Computed values

MnFe4Pt3Co4 [No. 47]
functional: HSE06
remark: doubtful: it relaxed to a cell whose proportions differ from the given one's by over 8%
unit cell volume (12 atoms): 161.5 Å³
volume per atom: 13.46 Å³

NaH [No. 216]
functional: r2SCAN
unit cell volume (Z = 4): 140.1 Å³

HgSn2ZnTe4 [No. 12]
functional: LDA
unit cell volume: 434.3 Å³
number of atoms in the cell: 16

SnO2 [No. 194]
functional: rigid-ion Morse (force field)
unit cell volume: 347.7 Å³
number of formula units Z: 4
volume per atom: 28.98 Å³

chalcopyrite ZnGeAs2
functional: r2SCAN0
unit cell volume: 356.0 Å³
number of atoms in the cell: 16
volume per atom: 22.25 Å³

Ga5Cr(BO3)6 [No. 2]
functional: r2SCAN
unit cell volume: 257.4 Å³
number of formula units Z: 1
volume per atom: 8.580 Å³

Al2TaNbN4O2 [No. 1]
functional: SevenNet-l3i5+D3(BJ) (machine-learned potential)
unit cell volume: 164.1 Å³
number of atoms in the cell: 10

CoVSe4 [No. 65]
functional: AM05
unit cell volume (12 atoms): 222.8 Å³

Li3LuP2 [No. 164]
functional: r2SCAN
unit cell volume: 92.58 Å³
number of atoms in the cell: 6

zinc-blende InP [No. 216]
functional: PBE
unit cell volume: 210.3 Å³
number of formula units Z: 4

DyVO4 [I41/amd]
functional: MS2
unit cell volume: 316.1 Å³
number of formula units Z: 4
volume per atom: 13.17 Å³

NaTlBi2 [I4/mmm]
functional: r2SCAN+rVV10
unit cell volume (8 atoms): 235.9 Å³

YSc2S3 [P-3m1]
functional: HSE06
unit cell volume: 111.3 Å³
number of formula units Z: 1

LaHfNi [No. 129]
functional: PET-OMat-S (machine-learned potential)
unit cell volume: 137.9 Å³
number of formula units Z: 2

Y3Sc2InN6 [Cm]
functional: SevenNet-l3i5 (machine-learned potential)
unit cell volume: 324.6 Å³
number of atoms in the cell: 24

RuNi2AgAl4 [No. 123]
functional: HSE06
unit cell volume (Z = 1): 105.3 Å³
volume per atom: 13.16 Å³

AgCuSn2 [No. 164]
functional: PBE
unit cell volume: 86.56 Å³
number of formula units Z: 1

Al3GaO6 [R3]
functional: SevenNet-0 (machine-learned potential)
unit cell volume (hexagonal axes): 271.9 Å³
number of formula units Z: 3
volume per atom: 9.063 Å³

FeCo2Ni [No. 123]
functional: PBE
unit cell volume (Z = 1): 44.33 Å³
volume per atom: 11.08 Å³

ordoñezite (ZnSb2O6)
functional: r2SCAN
unit cell volume: 203.8 Å³
number of formula units Z: 2

TaCu3 [Fm-3m]
functional: r2SCAN+rVV10
unit cell volume (Z = 4): 205.9 Å³

SnGeSiN4 [No. 11]
functional: PET-OMat-S (machine-learned potential)
unit cell volume (14 atoms): 186.5 Å³

CsPu2Cl6 [No. 12]
functional: r2SCAN+rVV10
unit cell volume (Z = 2): 660.6 Å³
volume per atom: 36.70 Å³

Sr2CuAl [No. 160]
functional: HSE06
unit cell volume (hexagonal axes, 12 atoms): 422.3 Å³

Mg2SeTe [No. 123]
functional: SevenNet-0 (machine-learned potential)
unit cell volume: 95.72 Å³
number of formula units Z: 1

RbBTiO4 [No. 216]
functional: PBEsol
unit cell volume: 430.4 Å³
number of atoms in the cell: 28
volume per atom: 15.37 Å³

ZrGeSb [No. 129]
functional: PBE
unit cell volume: 130.5 Å³
number of atoms in the cell: 6

NaAcPb2Se4 [No. 139]
functional: r2SCAN+rVV10
unit cell volume (Z = 2): 469.9 Å³
volume per atom: 29.37 Å³

Hf2Zr3VN6 [No. 156]
functional: SCAN
unit cell volume: 134.9 Å³
number of atoms in the cell: 12

K3Ag3F13 [No. 1]
functional: r2SCAN+rVV10
unit cell volume (19 atoms): 295.1 Å³

P4Se3 [No. 62]
functional: r2SCAN+rVV10
unit cell volume (Z = 4): 789.6 Å³
volume per atom: 28.20 Å³

3R-AgInO2
functional: PBE+U
unit cell volume (hexagonal axes, Z = 3): 186.3 Å³
volume per atom: 15.52 Å³